Calculated properties

When InBN₂ (P4̄m2) ((110) biaxial strain, ε = +1%) is calculated with HSE06@PBE, the computed energy gap is 1.85 eV. When LaZn (Pnma) is calculated with r²SCAN, the calculated density is 6.44 g/cm3, the decomposition energy ΔEd (compound minus competing phases) is 30 meV atom⁻¹, the cohesive energy (E_coh) is 3.00 eV atom⁻¹ and the total density of states (TDOS) at EF is 0.59 per eV per atom. When LaTeF (P63/mmc) is calculated with r²SCAN+rVV10, the calculated density is 6.59 g/cm3 and the cohesive energy (E_coh) is 5.63 eV atom⁻¹. We ran GGA-PBE on Ca5Pd2N6 (I4/mmm) and found that its maximum local magnetic moment is 0.24 μB, its spontaneous magnetization is 0.00 T, its unsigned degree of spin polarisation at EF is 0.0 % and its lowest energy among non-FM spin configurations, referenced to FM is -1 meV per magnetic atom. We ran r²SCAN (Freysoldt) on sulfur in −2%-strained Al₃₆Ga₁₂N₄₈ and found that its depth of the transition level between the +1 and −1 charge states is -0.350 eV and its effective U is 0.801 eV. When Li₃As (P6₃/mmc) (uniaxially strained by +3% along [0001]) is calculated with RPBE, the computed energy gap is 0.71 eV. We ran PET-OMat-S (machine-learned potential) on L12 MgAg₃ (Pm3̄m) ((001) biaxial strain, ε = -1.6%) and found that its total energy per atom referenced to zero strain is 2.310 meV atom⁻¹ and its mean in-plane normal stress in the tension-positive convention is -1.254 GPa. We ran r²SCAN on Ru2IrNi (P3m1) and found that its mean atomic volume is 13.1 A^3/atom. We ran r²SCAN on Pd2AlSi (P21) and found that its calculated density is 7.89 g/cm3, its decomposition energy ΔEd (compound minus competing phases) is 56 meV atom⁻¹, its cohesive energy (E_coh) is 4.78 eV atom⁻¹ and its total density of states (TDOS) at EF is 0.32 per eV per atom. When GaBP₂ (P4̄m2) is calculated with PET-OMAD-S (machine-learned potential) (remark: without LO-TO splitting), the highest phonon wavenumber at q = 0 (without LO–TO splitting) is 663 cm⁻¹. We ran r²SCAN on LaNiIrH₂ (P6̄m2) and found that its formation enthalpy is -0.41 eV atom⁻¹. When TiO₂ (Fd3̄m) is calculated with r²SCAN, the calculated density is 3.63 g/cm3, the decomposition energy ΔEd (compound minus competing phases) is 198 meV atom⁻¹ and the cohesive energy (E_coh) is 6.58 eV atom⁻¹. In experiments on TiO2 (phase not stated), the density is 4.25 g/cm³ (theoretical density) and the cohesive energy is 6.47 eV per atom.